DFT results

crystal & space group & method & result \\
\hline
Bi$_2$Ag$_9$Ca & No. 166 & r²SCAN & unit cell volume (hexagonal axes) 760.7 Å³; number of formula units Z 3 \\
fluorite-type LuH$_2$ & No. 225 & PBEsol+D3(BJ) & unit cell volume 118.0 Å³; number of atoms in the cell 12 \\